Simulation summary

monoclinic Ta7S12 (C2/m) was studied in r2SCAN+D4, where its unit-cell volume equals 710.6 Å³ and its number of atoms in the cell equals 38.

AgAu3Hg4Se2S2 (P1) was studied in PBEsol, where its unit-cell volume (12 atoms) equals 295.4 Å³.

tetragonal LaC2 (I4/mmm) was studied in SevenNet-0 (machine-learned potential), where its unit-cell volume (6 atoms) equals 102.8 Å³ and its volume per atom equals 17.12 Å³.

orthorhombic HgPdCs2I3Cl3 (Fmm2) was studied in PBE, where its unit-cell volume (40 atoms) equals 1572 Å³.

Within HISS, monoclinic Lu6CN2 (C2/m) is found to have a unit-cell volume of 348.2 Å³ and a number of formula units Z of 2.

triclinic Ga2HgO2Se2 (P1) was studied in r²SCAN, where its unit-cell volume (7 atoms) equals 140.5 Å³.

orthorhombic GaNiLa2Si2 (Pmm2) was studied in r²SCAN, where its unit-cell volume (6 atoms) equals 130.3 Å³.

Within LDA, cubic BiLa6Se8 (Fm-3m) is found to have a unit-cell volume of 1711 Å³ and a number of formula units Z of 4.

Within r2SCAN+rVV10, triclinic Ni5MgAs4 (P-1) is found to have a unit-cell volume (Z = 4) of 559.2 Å³.

Within optB86b-vdW, tetragonal HfTe4 (P4/mcc) is found to have a unit-cell volume of 307.9 Å³ and a number of formula units Z of 2.

trigonal Au2Ca3Sb (P-3m1) was studied in r²SCAN, where its unit-cell volume (Z = 2) equals 307.4 Å³.

NiAs-type PtBi (P63/mmc) was studied in PET-OMat-S (machine-learned potential), where its unit-cell volume (4 atoms) equals 94.42 Å³.